First-principles data

ScNbIr₂Bi₂ (space group Pmn2₁, #31), at 300 K / DFT (r2SCAN) / single-grain lattice thermal conductivity κ$_l$ (a axis, 100 nm grain): 4.9 W/mK / b-axis κ$_{ph}$ within one 100 nm crystallite: 4.1 W/mK / intragranular κ$_{lat}$ along the c axis (grain size 100 nm): 4.9 W/mK
RbMgAuSe$_2$ (space group Cmme) / hybrid DFT (HSE06) / computed direct band gap: 3.028 eV
kesterite Ag<sub>2</sub>GeS<sub>4</sub>Zn (space group I-4) / hybrid DFT (HSE06) / electronic part of the relative permittivity (ε$_{el}$): 5.77 / lowest Γ-point optical vibrational wavenumber: 37 cm^-1 / highest Γ-point phonon frequency including LO–TO splitting: 406 cm^-1
MgSb2 (space group Immm), (013) surface / r2SCAN+rVV10 / surface energy: 0.52 J/m^2
CuIn2PSe2 (space group I-4m2) / HSE06+SOC / n$_i$ at 600 K: 7.6e+15 per cm³ / n$_i$ at 900 K: 1.9e+17 per cm³
Ba2GeSb4S10 (space group P42/mbc), As on Ge's site / r2SCAN+rVV10 with HSE06 band edges / transition level ε(-1/+1) measured from the VBM: 1.16 eV / transition level ε(-1/+1) measured down from the CBM: 0.70 eV
LaMgPd$_4$Sb$_2$ (space group R$\bar{3}$m) / DFT (r2SCAN) / Drude plasma energy ħΩ_p: 4.05 eV / √⟨v_F²⟩: 5.84 ×10⁵ m/s / ρ$_0$ × λ: 18.7 ×10⁻¹⁶ Ω m² / lowest free-carrier plasma energy: 1.99 eV / max. plasma freq.: 4.76 eV / product of resistivity and electron mean free path along the most favourable axis: 14.1 ×10⁻¹⁶ Ω m²
Mg$_5$STe$_4$ (space group R3m) / PET-OMat-S (machine-learned potential) / lowest zone-center optical phonon frequency (negative if imaginary): 25.36 cm^-1